formula	space group	functional	result
Ba2CrO4	P21/c	r2SCAN+U	averaged Ba self-IFC 94 N/m; averaged Cr self-IFC 529 N/m; averaged O self-IFC 168 N/m
C6H4N10S2Zn	C2/c	r2SCAN+rVV10	averaged Zn self-IFC 189 N/m; averaged C self-IFC 835 N/m; averaged N self-IFC 650 N/m; averaged H self-IFC 229 N/m; averaged S self-IFC 232 N/m
LaTaO4	P2/c	r²SCAN	averaged La self-IFC 203 N/m; averaged Ta self-IFC 572 N/m; averaged O self-IFC 209 N/m
Ba2MnZrO6	Fm-3m	r2SCAN+U	averaged Ba self-IFC 132 N/m; averaged Mn self-IFC 377 N/m; averaged Zr self-IFC 320 N/m; averaged O self-IFC 166 N/m
MgV2O2F6	P1	r2SCAN+U	averaged Mg self-IFC 195 N/m; averaged V self-IFC 521 N/m; averaged O self-IFC 268 N/m; averaged F self-IFC 136 N/m
Ba5Al5Pb	P-6m2	r²SCAN	averaged Ba self-IFC 46 N/m; averaged Al self-IFC 72 N/m; averaged Pb self-IFC 40 N/m
Co(C10H8N2)(C2O4)	C2	r2SCAN+rVV10	averaged N self-IFC 631 N/m; averaged H self-IFC 231 N/m; averaged Co self-IFC 205 N/m; averaged C self-IFC 809 N/m; averaged O self-IFC 423 N/m
Mg2NiO4	Imma	r2SCAN+U	averaged Mg self-IFC 216 N/m; averaged Ni self-IFC 524 N/m; averaged O self-IFC 242 N/m